Within r2SCAN+U, Mg$_3$MnO$_4$ (Pmmm, no. 47) (T = 600 K) is found to have an upper cut-off frequency enclosing 50% of the integrated spectral thermal conductivity κ(ω) of 95 cm⁻¹ and an upper cut-off frequency enclosing 90% of the integrated spectral thermal conductivity κ(ω) of 329 cm⁻¹.
Within r²SCAN, Sc$_3$RhGa$_5$ (P$\bar{6}$2m, no. 189) is found to have a volume-specific absorption cross-section σ$_{abs}$/V of a small sphere in H₂O (400–700 nm) of 12 μm²/μm³ and a volume-specific absorption cross-section σ$_{abs}$/V of a small sphere in H₂O (700–1350 nm) of 5.6 μm²/μm³.
Within MACE-MPA-0 (machine-learned potential), Mg3Pt6CoNi2 (C2/m) is found to have a lowest Γ-point phonon frequency excluding acoustic modes (imaginary reported as negative) of 58.17 cm⁻¹.
Within vdW-DF3-opt1, HfMo$_5$ (Cmmm, no. 65) is found to have an electronic density of states near the Fermi level (within about 0.2 eV) of 0.475 states/eV per atom.
AuGaTe2 (Pna21) was studied in HSE, where its computed band-gap energy equals 0.46 eV.
Within r2SCAN+rVV10, rutile SnO$_2$ is found to have a r2SCAN+rVV10 work of adhesion W$_{ad}$ with Ag(001) of 1.20 J/m2, an interfacial energy γ with the silver (001) surface calculated using r2SCAN+rVV10 of 1.61 J/m2 and a wetting ratio with the silver (001) surface calculated using r2SCAN with the rVV10 van der Waals correction of 0.47.
Hf$_2$TiNi$_3$PdAs$_4$ (Pm, no. 6) was studied in r²SCAN, where its Fermi-level DOS including spin-orbit effects equals 0.16 per eV per atom.
Within r²SCAN, GdRu$_2$P$_2$ (I4/mmm, no. 139) is found to have a n(P 3p) per atom summed over filled states of 3.3 and a barycentre of the filled part of the P 3p band referenced to the Fermi energy of -5.48 eV.